Ti4MoWSe2Te10 [Cm] by r²SCAN+rVV10 -> min. Te–1NN distance 2.723 Å, longest Te bond length in the first coordination shell 2.802 Å
HfRhP [Pnma, orthorhombic] by r2SCAN meta-GGA (remark: metallic, and in good metals electrons carry most of the heat) -> B/G 2.01, compressional wave velocity 5.62 km s⁻¹, speed of sound (transverse waves) 3.07 km s⁻¹, mean sound velocity vm 3.43 km s⁻¹, Debye temperature (ΘD) 414 K, minimum lattice contribution to the thermal conductivity 1.1 W m-1 K-1
BaLaIr₄Ge₄ [P4/mmm, tetragonal] by r2SCAN meta-GGA -> shortest Ir–Ge distance 2.45 Å, shortest La–Ge distance 3.27 Å, shortest Ba–Ge distance 3.42 Å
NaAgNpBr6 [P-31c] by r²SCAN+rVV10 -> atomisation energy per atom 3.39 eV/atom, crystallographic density Dx 5.15 g/cm^3